Simulation summary

γ-Ge3N4 was studied in revTPSS, where its unit cell volume equals 564.5 Å³, its number of atoms in the cell equals 56 and its volume per atom equals 10.08 Å³.